Calculated properties

MACE-MPA-0 (machine-learned potential) gives PdNi4Cu4 (I4/mmm) a cell volume V (18 atoms) of 215.1 Å³.
PET-OMat-S (machine-learned potential) predicts that LaSb5O12 (R-3m) has a volume of the conventional unit cell (hexagonal axes, 54 atoms) of 791.0 Å³.
r2SCAN+rVV10 predicts that Cu3ScO3 (copper scandium oxide) (C2221, #20) has a unit cell volume of 1360 Å³ and a number of formula units Z of 16.
HSE06 predicts that ilmenite-type VCuO3 (R-3, #148) has a cell volume V (hexagonal axes) of 306.2 Å³ and a number of atoms in the cell of 30.
r2SCANh predicts that O'3-NaNiO2 (C2/m) has a conventional cell volume of 77.44 Å³, a number of atoms in the cell of 8 and a volume per atom of 9.680 Å³.
PET-OMat-S+D3(BJ) (machine-learned potential) predicts that NiAg2Mn2O6 (nickel silver manganese oxide) (R3, #146) has a cell volume V (hexagonal axes) of 382.9 Å³ and a number of formula units Z of 3.
PBEsol gives Hf4Te3Se (C2) a cell volume of 348.9 Å³ and a number of formula units Z of 2.
PBE+D3(BJ) predicts that ZrPtSe4 (C2/m) has a volume of the unit cell (12 atoms) of 271.3 Å³.
r2SCAN+rVV10 predicts that Ba2MnTe3 (barium manganese telluride) (Pnma, #62) has a cell volume V (24 atoms) of 871.7 Å³.
r2SCAN+rVV10 predicts that ThSe2 (thorium selenide) (P-62m, #189) has a unit-cell volume (9 atoms) of 227.5 Å³.
MACE-MPA-0 (machine-learned potential) predicts that intermetallic Mg8AuAl2 (Immm, #71) has a volume of the unit cell of 460.6 Å³, a number of atoms in the cell of 22 and a volume per atom of 20.94 Å³.
r2SCAN+U+rVV10 gives PbTi4Ge6MoF32 (Pm, #6) a unit-cell volume (Z = 1) of 651.6 Å³.
HSE06 predicts that BaTiTa2O8 (barium titanium tantalum oxide) (C2/m, #12) has a unit-cell volume (24 atoms) of 407.9 Å³.
HSE06 predicts that CaSiN2 (Pbca) has a unit cell volume of 769.3 Å³ and a number of atoms in the cell of 64.
r2SCAN+rVV10 predicts that Rb4RhO4 (C2/m) has a volume of the conventional unit cell (18 atoms) of 368.8 Å³.
LDA predicts that intermetallic Ba2IrCu (R3m, #160) has a unit cell volume (hexagonal axes) of 386.0 Å³ and a number of formula units Z of 3.
HISS predicts that intermetallic Ti6Hf2NbIn3 (Cmmm, #65) has a volume of the unit cell of 455.0 Å³, a number of atoms in the cell of 24 and a volume per atom of 18.96 Å³.
vdW-DF-cx predicts that intermetallic ScAu2 (I4/mmm, #139) has a volume of the unit cell (Z = 2) of 107.5 Å³.
PBEsol predicts that La2Au2GeIn (P3m1, #156) has a volume of the conventional unit cell (Z = 1) of 145.3 Å³.
LDA gives SmPt2Ge (samarium platinum germanide) (Pnma, #62) a volume of the unit cell (16 atoms) of 286.4 Å³ and a volume per atom of 17.90 Å³.
PBE gives Sb2AsPO10 (C2) a unit cell volume of 377.5 Å³ and a number of atoms in the cell of 28.
PBEsol predicts that MgHg2ZnTe2S2 (Fmm2) has a volume of the unit cell (32 atoms) of 876.0 Å³.
PET-OMAD-S+D3(BJ) (machine-learned potential) gives 3R-MoSSe (R3m, #160) a conventional cell volume (hexagonal axes) of 155.6 Å³ and a number of atoms in the cell of 9.
MEAM (force field) predicts that intermetallic MnFe2 (P-3m1, #164) has a volume of the unit cell of 35.94 Å³, a number of formula units Z of 1 and a volume per atom of 11.98 Å³.